Calculated properties

According to r2SCAN meta-GGA, HfPdNi2Ge2 (space group P4mm) has a cell volume of 87.87 Å³, a number of formula units Z of 1 and a volume per atom of 14.65 Å³.
At the r2SCAN+D4 level, monoclinic Ca1 I6 Mg2 (space group C2/m) shows a cell volume (Z = 2) of 669.0 Å³.
According to DFT (PBEsol), Cu4ZnHgGe2S2Se6 (space group Cm) has a cell volume of 681.0 Å³ and a number of formula units Z of 2.
At the DFT (PBE) level, monoclinic La2 Lu1 O6 Y1 (space group Pm) shows a cell volume of 148.9 Å³ and a number of formula units Z of 1.
According to PBEsol+D3(BJ), tetragonal lithium barium orthosilicate (space group I-42m) has a cell volume (Z = 2) of 190.7 Å³ and a volume per atom of 11.92 Å³.
According to r2SCAN meta-GGA, skutterudite BaFe4Sb12 has a cell volume (34 atoms) of 792.2 Å³ and a volume per atom of 23.30 Å³.
According to DFT (PBE), cubic Co2 Cr1 Si1 (space group Fm-3m) has a cell volume (Z = 4) of 178.9 Å³.
According to SOGGA, trigonal Au1 Ba2 (space group P-3m1) has a cell volume of 139.2 Å³, a number of formula units Z of 1 and a volume per atom of 46.42 Å³.
According to r2SCAN meta-GGA, orthorhombic Ge1 Ni1 Ti1 (space group Pnma) has a cell volume (12 atoms) of 164.5 Å³.
According to EAM (force field), tetragonal Au8 Zr1 (space group I4/mmm) has a cell volume of 324.0 Å³ and a number of atoms in the cell of 18.
According to r2SCAN+rVV10, rhombohedral I6 Pb1 Pd1 (space group R-3m) has a cell volume (hexagonal axes) of 975.9 Å³, a number of formula units Z of 3 and a volume per atom of 40.66 Å³.
According to DFT-LDA, SrCa3Rh (space group Pm-3m) has a cell volume (Z = 1) of 166.0 Å³.
At the DFT (PBEsol) level, monoclinic Cu2 In3 (space group C2/m) shows a cell volume (10 atoms) of 189.4 Å³ and a volume per atom of 18.94 Å³.
At the DFT (PBEsol) level, monoclinic Cd1 Cl4 Na2 (space group C2/m) shows a cell volume (14 atoms) of 327.2 Å³.
At the PBE0 level, monoclinic Bi2 Mo1 O6 (space group P21/c) shows a cell volume of 2222 Å³ and a number of formula units Z of 16.
According to DFT (PBEsol), wurtzite AlSb (space group P63mc) has a cell volume (4 atoms) of 116.5 Å³.